{"compound": "Ti2PtPdGa2", "space_group": "P-6m2", "system": "at 8 GPa", "method": "HSE06", "remark": "without LO-TO splitting", "highest zone-center phonon [cm⁻¹]": 320}
{"compound": "MgHfAgZn", "space_group": "F-43m, no. 216", "method": "r2SCAN", "remark": "without LO-TO splitting", "highest zone-center phonon [cm⁻¹]": 247}
{"compound": "ordered CuHgGaTe0.5S2.5", "space_group": "P1, no. 1", "system": "same cell size and shape as Cu2Hg2In2TeS5", "method": "r2SCAN", "remark": "without LO-TO splitting", "highest zone-center phonon [cm⁻¹]": 308}
{"compound": "DyCo2B2", "space_group": "I4/mmm, no. 139", "method": "r2SCAN", "remark": "without LO-TO splitting", "highest zone-center phonon [cm⁻¹]": 608}
{"compound": "Ti5Co", "space_group": "P4/mmm, no. 123", "method": "PET-OMat-S (machine-learned potential)", "remark": "without LO-TO splitting", "highest zone-center phonon [cm⁻¹]": 282}
{"compound": "BaSrRu2Rh4In8", "space_group": "P2/m", "method": "PBEsol", "remark": "without LO-TO splitting", "highest zone-center phonon [cm⁻¹]": 221}
{"compound": "ordered Sr0.5Ca0.5Sb2", "space_group": "P-1, no. 2", "method": "PET-OMat-S (machine-learned potential)", "remark": "without LO-TO splitting", "highest zone-center phonon [cm⁻¹]": 158}
{"compound": "ZrTi3Sb2P2", "space_group": "P3m1", "method": "PET-OMat-S (machine-learned potential)", "remark": "without LO-TO splitting", "highest zone-center phonon [cm⁻¹]": 390}